Computed values

DFT (r2SCAN) predicts that the (11-20) surface of Sc3Co4Pd2In3 (P-3m1) has a surface energy σ of 1.55 J m-2.